DFT results

At the DFT-r2SCAN level, Rh₅MgAl₄ [#123] shows a volume of 13.5 Å³ per atom.
At the DFT-r2SCAN level, PdCu₂Zn₈ [#44] shows a unscreened plasma energy of free electrons of 6.74 eV, a least unscreened plasma energy over polarisations of 5.52 eV, a lowest plasmon of 12.82 eV, a plasmonic quality −ε1/ε2 at 633 nm of 0.57, a sunlight absorbed by an opaque piece of 25 % and a daylight through a 10 nm film of 23 %.
According to DFT-PBEsol, Mg₃Zn₂O₅ [#166] has an elastic Debye temperature of 675.2 K.
According to r2SCAN+rVV10, P21/c Pd7Se2(100) on R-3m PtCoO2(01-12), fit 3 has a work of separation of 1.95 J/m², a shortest distance across of 2.17 Å and a contact potential of -0.139 eV.
According to r2SCAN+rVV10, the (100) In₄SbP₃ surface [#38] has a surface energy of 0.68 J/m².
According to r2SCAN+rVV10, Tl3YPu2Te6 [C2/m] has a volume of 35.1 Å³ per atom.
At the DFT-r2SCAN level, double perovskite Sr₂SmSbO₆ (at 300 kelvin) shows a median free path (heat carriers) of 25 nm, a median speed (heat carriers) of 2.9 km/s and a median lifetime (heat carriers) of 7.6 ps.
At the DFT-r2SCAN level, Zr₃GeO₈ [#121] shows a largest coupling of a longitudinal thickness vibration of 6.1 %, a largest longitudinal piezoelectric strain coefficient of 31.8 pC/N, a largest longitudinal piezoelectric stress coefficient of 1.96 C/m², a largest transverse coefficient e31,f of a clamped film of 3.99 C/m², a largest longitudinal piezoelectric voltage coefficient of 104.7 mV m/N and a largest harvesting figure e31,f²/ε of 56.8 GPa.
According to DFT-r2SCAN, Hf₃ZrO₈ [#2] has a percent change of axes for 1 percent of volume (a) of 0.41, a percent change of axes for 1 percent of volume (b) of 0.55 and a percent change of axes for 1 percent of volume (c) of 0.07.
According to DFT-PBEsol, a thin (100)-oriented layer of HfTa₂Al₂ (~11 Å thick, indexed on the ordered crystal's axes, outermost Al replaced by In) has a density of states within about 0.2 eV of the Fermi level of 0.952 states/eV per atom.
According to MS2, AcHO₂ [#4] (remark: doubtful) has a hole mass (harmonic mean over directions) of 1.835 m_e.
At the DFT-r2SCAN level, ScPd9Ga2 [P4/mmm] shows a bulk modulus of 170 GPa.
At the r2SCAN+rVV10 level, RbLiOsBr₆ [#149] shows a largest spin moment within a sphere of 1.26 μB.
At the r2SCAN+rVV10 with HSE06 band edges level, a film of rock-salt MgO(100) on β-YSF(101̄0) shows a valence offset (film less substrate) of 0.17 eV and a conduction offset (film less substrate) of 3.33 eV.
According to r2SCAN+U+rVV10, GaTiSnCl₆ [#5] has a mean electron mass of 12.00 electron masses.
At the DFT (LDA) level, monoclinic potassium ytterbium tungstate shows a calculated band gap of 0.00 eV.